At the PET-OMAD, anharmonic (SCPH), static frequency at 300 K (on a structure that the potential relaxed and DFT didn't) level, the Sr-Ca-Tl compound SrCa2Tl (space group I-4) (temperature: 300) shows a static frequency of the lowest-lying zone-centre optic mode at 300 K by SCPH with a machine-learning interatomic potential of 25 cm^-1.